## Sr2AuSn6 [Amm2]
r²SCAN results
permittivity at 633 nm (ε1): -3.9
permittivity at 633 nm (ε2): 19

## Rb3LiZn2F9 [P-3m1]
r²SCAN results
electrons per atom (filled shells, Rb 4p): 6.0
band centre from the Fermi level (filled shells, Rb 4p): -6.85 eV
electrons per atom (filled shells, Zn 3d): 9.8
band centre from the Fermi level (filled shells, Zn 3d): -4.01 eV
electrons per atom (filled shells, F 2p): 5.7
band centre from the Fermi level (filled shells, F 2p): -1.73 eV

## 1L-MoSeTe/1L-WS2
r²SCAN+rVV10 results
binding energy: 17.69 meV/Å²
spacing: 3.677 Å
interface dipole: -0.086 eV

## A15 Ti3Pt
DFT-LDA results
lowest optical phonon at the zone centre (negative if imaginary): 119.7 cm⁻¹

## Cu3TaTe3Se [R3m], (11-20) surface, ending in Te over half a plane of Cu and CuTaTeSe
r²SCAN+rVV10 results
calculated gap at face: 1.22 eV

## aluminum, absolute temperature 300 K
r²SCAN results
median free path (heat carriers): 13 nm
median speed (heat carriers): 3.5 km/s
median lifetime (heat carriers): 3.0 ps

## Nb9Fe2Ru [C2/m], biaxially strained by +2% in the (001) plane, cell otherwise fixed
SevenNet-0 (machine-learned potential) results
lowest optical phonon at the zone centre (negative if imaginary): 24.13 cm⁻¹

## BaCuSi4O10 [P4/ncc]
r²SCAN+U results
electrons per atom (filled shells, Ba 5p): 5.9
band centre from the valence band top (filled shells, Ba 5p): -10.48 eV
electrons per atom (filled shells, Cu 3d): 9.2
band centre from the valence band top (filled shells, Cu 3d): -3.08 eV
electrons per atom (filled shells, Si 3p): 0.9
band centre from the valence band top (filled shells, Si 3p): -5.38 eV

## Nb6TaZn [I4/mmm]
GGA-PBEsol results
volume: 17.2 Å³ per atom

## Mg2VI6 [C2/m], sheet, 1 layer
MACE-MPA-0+D3(BJ) (machine-learned potential) results
cleavage energy: 0.19 J/m²

## Fe2Ti3Sn(PO4)6 [P1]
r²SCAN+U results
field gradient Vzz (Sn): 1.71 ×10²¹ V/m²
field gradient's asymmetry (Sn): 0.54

## LiAg2US4 [P2/m]
r²SCAN results
distance to the next valence band of its spin: 0.40 eV

## ordered In0.2Ga0.2Al0.6P [Imm2]
r²SCAN+D3(BJ)-ATM results
static permittivity: 10.4

## scandium(III) sulfide [C2/m]
r²SCAN + spin-orbit coupling results
undoped conductivity over relaxation time (best conducting, 600 K): 2.9e-05 ×10¹⁸ per Ω m s
undoped conductivity over relaxation time (best conducting, 900 K): 0.0037 ×10¹⁸ per Ω m s
undoped conductivity over relaxation time (second, 600 K): 2.4e-05 ×10¹⁸ per Ω m s
undoped conductivity over relaxation time (second, 900 K): 0.0032 ×10¹⁸ per Ω m s
undoped conductivity over relaxation time (third, 600 K): 2.2e-05 ×10¹⁸ per Ω m s
undoped conductivity over relaxation time (third, 900 K): 0.0031 ×10¹⁸ per Ω m s

## BaPt2Al9 [I41/amd]
r²SCAN results
energy of formation: -0.55 eV per atom

## LaZrSb [I4/mmm]
r²SCAN+rVV10 results
resistivity times mean free path along worst axis: 107 ×10⁻¹⁶ Ω m²